Computed values

* ScAl2CON [R-3m], at 300 K: DFT-r2SCAN lattice thermal conductivity within one 100 nm grain (a) 18 W/(m K), lattice thermal conductivity within one 100 nm grain (b) 18 W/(m K), lattice thermal conductivity within one 100 nm grain (c) 8.2 W/(m K)
* FeGeOS [Pca21], at 300 K: DFT-r2SCAN lattice thermal conductivity within one 100 nm grain (a) 1.1 W/(m K), lattice thermal conductivity within one 100 nm grain (b) 1.8 W/(m K), lattice thermal conductivity within one 100 nm grain (c) 2.1 W/(m K)